Computed values

Q: What does r2SCAN meta-GGA give for Y7Ni2Zn (P4/mbm)?
A: The g(E_F) is 1.10 per eV per atom.

Q: What does r2SCAN meta-GGA give for CuGeNb (P4/nmm, #129)?
A: The average imaginary part of the interband relative permittivity (800–2500 nm) is 41.

Task: estimate the r²SCAN+D4, from the Fermi surface result for HfSe (P4/nmm, #129).
Answer: average Drude plasma frequency 2.90 eV

Task: estimate the r2SCAN meta-GGA result for BaO6Ta2 (P-31m, #162) (temperature: 300 K).
Answer: median velocity of phonons carrying heat along the best-conducting direction 1.9 km s⁻¹ and median lifetime of heat-carrying phonons along the direction of highest thermal conductivity 6.2 ps

Task: estimate the DFT (PBEsol) result for AlBiHfPt2Zr (I-4, #82) (uniaxially strained by +2% along [001]).
Answer: average electron effective mass 0.67 m_e

Task: estimate the r²SCAN+SOC result for hole-type charge carriers in double perovskite Ca3O6W (remark: The holes are so heavy that they may hop rather than move in bands, which the calculation assumes).
Answer: thermopower S with 1e+18 carriers/cm³ at 900 K 857 uV/K, thermopower S with 1e+19 carriers/cm³ at 900 K 659 uV/K, thermopower S with 1e+20 carriers/cm³ at 900 K 461 uV/K and thermopower S with 1e+21 carriers/cm³ at 900 K 261 uV/K

Task: estimate the r2SCAN meta-GGA result for SrSbAsO6 (P312) (+4.5% shear strain between [1-100] and [0001]).
Answer: average nearest-neighbor distance 1.933 angstrom, d_min(Sb–first shell) 1.985 angstrom and maximum distance from Sb to its first-shell neighbors 1.991 angstrom

Q: What does r2SCAN meta-GGA give for N3Zr4 (R3m, #160) (+0.8% equibiaxial strain in (0001)) (remark: doubtful: the average over energy may be far from the value at the Fermi level itself, and can even change the other way)?
A: The density of states within about 0.2 eV of the Fermi energy is 0.661 states/eV per atom.